Calculated properties

- fcc Al(100) grown on monoclinic Ag₂ZnSiO₄(010): r2SCAN+rVV10 (remark: this method failed a lab check: work of separation) work of separation 2.02 J m-2
- tetragonal Ba₂HfS₄(001) grown on orthorhombic ScAlN₂(010) [wurtzite (10-10)]: r2SCAN+rVV10 work of separation 1.61 J m-2, shortest distance across the interface 2.59 angstrom, potential step due to the interface dipole -0.42 eV
- Fm-3m MgO(100) on P-4m2 AlGaAs2(100) [zincblende (110)]: r2SCAN+rVV10 work of separation 0.535 J m-2, shortest distance across the interface 1.88 angstrom, potential step due to the interface dipole -2.32 eV
- cubic Ir(111) grown on orthorhombic InS(010), lattice match 2: r2SCAN+rVV10 (remark: this method failed a lab check: work of separation) work of separation 2.20 J m-2
- tetragonal Ba₂ZrO₄(001) grown on anti-Ruddlesden-Popper Ca₄P₂O(001): r2SCAN+rVV10 work of separation 0.76 J m-2, shortest distance across the interface 2.36 angstrom, potential step due to the interface dipole -2.04 eV
- orthorhombic Hf₃AlN(001) grown on hexagonal Sc₅Ge₃(10-10): r2SCAN+rVV10 work of separation 2.63 J m-2, shortest distance across the interface 2.44 angstrom, ΔΦ (Hf₃AlN relative to Sc₅Ge₃) -0.71 eV
- cubic Y₂O₃(110) grown on cubic HfO₂(110): r2SCAN+rVV10 work of separation 3.32 J m-2, shortest distance across the interface 2.08 angstrom, potential step due to the interface dipole -1.29 eV
- Cmcm MgTi2O5(001) on I4/m Ga2Te5(100): r2SCAN+rVV10 work of separation 0.26 J m-2, shortest distance across the interface 2.96 angstrom, potential step due to the interface dipole -0.06 eV
- Fdd2 Sr3P4(010) on P63mc CdSe(10-10): r2SCAN+rVV10 work of separation 0.903 J m-2, shortest distance across the interface 2.51 angstrom, potential step due to the interface dipole -1.26 eV
- rhombohedral CaPdF₆(10-11) grown on β-Lu₂Si₂O₇(110): r2SCAN+rVV10 work of separation 1.01 J m-2, shortest distance across the interface 2.24 angstrom, potential step due to the interface dipole -0.727 eV
- fcc Rh(111) grown on monoclinic ZrTe₃(001): r2SCAN+rVV10 work of separation 1.90 J m-2, shortest distance across the interface 2.59 angstrom, ΔΦ (Rh relative to ZrTe₃) 0.191 eV
- Pd(001)/Ta₂O₅(111) interface: r2SCAN+rVV10 (remark: this method failed a lab check: a work of adhesion's change between two substrates) work of separation 1.14 J m-2, Wad (capped at 2γ_metal) 1.14 J m-2, wetting angle θ 117 deg
- hexagonal C(0001) grown on β-ThCl₄(100): r2SCAN+rVV10 (remark: this method failed a lab check: work of separation) work of separation 0.133 J m-2
- 2L-CdI₂ (SG 166): r2SCAN+rVV10 work of separation 0.194 J m-2, interlayer shear stiffness 8.6 GPa/nm, vertical distance between the layers' facing surface atoms 3.473 angstrom
- orthorhombic NbB(001) grown on zircon-type HfSiO₄(101): r2SCAN+rVV10 (remark: this method failed a lab check: work of separation) work of separation 1.92 J m-2
- Fd-3m CoCr2O4(100) on F-43m InAs(100), fit 2: r2SCAN+rVV10 work of separation 1.64 J m-2, shortest distance across the interface 2.14 angstrom, potential step due to the interface dipole 1.12 eV
- Im-3m W(100) on Pm-3m Ni3Ge(100): r2SCAN+rVV10 work of separation 5.78 J m-2, shortest distance across the interface 2.33 angstrom, ΔΦ (W relative to Ni₃Ge) -0.720 eV
- hexagonal Mg(0001) grown on tetragonal V₃B₂(201): r2SCAN+rVV10 work of separation 2.55 J m-2, shortest distance across the interface 2.26 angstrom, ΔΦ (Mg relative to V₃B₂) -0.740 eV
- P42/mnm MgF2(100) on P-3m1 CaMg2N2(0001): r2SCAN+rVV10 work of separation 0.668 J m-2, shortest distance across the interface 1.99 angstrom, potential step due to the interface dipole 1.41 eV
- I41/amd YPO4(110) on Fd-3m CoCr2O4(111): r2SCAN+rVV10 work of separation 1.17 J m-2, shortest distance across the interface 1.93 angstrom, potential step due to the interface dipole 0.171 eV
- α-Ge₃N₄(10-10) grown on cubic CdS(110): r2SCAN+rVV10 work of separation 1.38 J m-2, shortest distance across the interface 2.18 angstrom, potential step due to the interface dipole -0.237 eV
- tetragonal PbTiO₃(100) grown on cubic Ge(110), lattice match 3: r2SCAN+rVV10 work of separation 0.875 J m-2, shortest distance across the interface 1.85 angstrom, potential step due to the interface dipole -0.780 eV
- monoclinic ZrO₂(110) grown on orthorhombic CaB₂O₄(101): r2SCAN+rVV10 work of separation 1.27 J m-2, shortest distance across the interface 1.37 angstrom, potential step due to the interface dipole -0.34 eV
- SrCl₂O₄ (2L): r2SCAN+rVV10 work of separation 0.309 J m-2, interlayer shear stiffness 31.8 GPa/nm, vertical distance between the layers' facing surface atoms 1.762 angstrom